Simulation summary

Task: estimate the HSEsol result for perovskite F3MnNa.
Answer: cell volume 247.2 Å³, number of formula units Z 4 and volume per atom 12.36 Å³

Q: What does PET-MAD-S 1.6 (machine-learned potential) give for In2Si2O7 (space group C2/m)?
A: The cell volume is 263.7 Å³ and the number of atoms in the cell is 22.

Task: estimate the r2SCAN+U result for BeMnO2 (space group I-42d).
Answer: cell volume 151.4 Å³ and number of formula units Z 4

Task: estimate the PBE result for MnPdSiSr2 (space group Cmcm).
Answer: cell volume 499.2 Å³ and number of formula units Z 4

Q: What does r2SCAN give for CLaMn2Si (space group Cmcm)?
A: The cell volume (Z = 4) is 320.0 Å³ and the volume per atom is 16.00 Å³.

Task: estimate the r2SCAN result for Cd2Hg2PbSe5 (space group I-4m2).
Answer: cell volume 622.6 Å³ and number of formula units Z 2

Task: estimate the r2SCAN+U result for Mn3O8Sb (space group P6_3mc).
Answer: cell volume 268.1 Å³ and number of atoms in the cell 24

Task: estimate the PET-OMat-S (machine-learned potential) result for Ge4Ir3Pt (space group Pm).
Answer: cell volume 129.6 Å³ and number of formula units Z 1

Q: What does PBEsol give for GeSi3 (space group I-42d)?
A: The cell volume is 330.1 Å³ and the number of formula units Z is 4.

Q: What does MACE-MPA-0 (machine-learned potential) give for Ag3GeSnZn3 (space group Pm)?
A: The cell volume (8 atoms) is 145.5 Å³.

Task: estimate the HISS result for FeV6W (space group Amm2).
Answer: cell volume (16 atoms) 206.8 Å³

Task: estimate the PBEsol result for AlGa2P3 (space group P3m1).
Answer: cell volume 121.3 Å³, number of formula units Z 1 and volume per atom 20.22 Å³